{"compound": "KAuI4O12", "space_group": "C2, monoclinic", "system": "O vacancy defect (VO), Wyck. 4c, x/a = 0.03, y/b = 0.43, z/c = 0.2", "method": "r2SCAN with HSE06 band edges", "remark": "further charges may be stable", "0–0 transition energy for electron capture starting from charge state +1 [eV]": 2.01, "dFC (electron capture, initial charge state +1) [eV]": 0.86, "average phonon energy for electron capture in charge state +1 [meV]": 47, "Huang–Rhys factor (lower bound) for electron capture in the +1 charge state": 18.3, "classical electron capture barrier for charge state +1 [eV]": 0.39, "photoluminescence peak energy for radiative recombination of a conduction-band electron with the defect in charge state +1 [eV]": 1.16}
{"compound": "Mo3Lu2O12", "space_group": "Pbcn, orthorhombic", "system": "Nb replacing Mo (NbMo), 8d site (0.14, 0.39, 0.38)", "method": "r2SCAN with HSE06 band edges", "0–0 transition energy for electron capture starting from charge state 0 [eV]": 3.46, "dFC (electron capture, initial charge state 0) [eV]": 1.03, "average phonon energy for electron capture in charge state 0 [meV]": 62, "Huang–Rhys factor (lower bound) for electron capture in the 0 charge state": 16.7, "classical electron capture barrier for charge state 0 [eV]": 1.42, "photoluminescence peak energy for radiative recombination of a conduction-band electron with the defect in charge state 0 [eV]": 2.42}
{"compound": "MgCu2GeTe4", "space_group": "I-42m, tetragonal", "system": "F replacing Te (FTe)", "method": "r2SCAN+rVV10 with HSE06 band edges", "0–0 transition energy for electron capture starting from charge state +1 [eV]": 0.47, "classical electron capture barrier for charge state +1 [eV]": 0.00}
{"compound": "Cs2LiAl3F12", "space_group": "R-3m", "system": "O on F's site, site 18h at 0.13 0.87 0.18", "method": "r2SCAN with HSE06 band edges", "0–0 transition energy for electron capture starting from charge state 0 [eV]": 5.42, "dFC (electron capture, initial charge state 0) [eV]": 2.12, "average phonon energy for electron capture in charge state 0 [meV]": 62, "Huang–Rhys factor (lower bound) for electron capture in the 0 charge state": 34.2, "photoluminescence peak energy for radiative recombination of a conduction-band electron with the defect in charge state 0 [eV]": 3.30}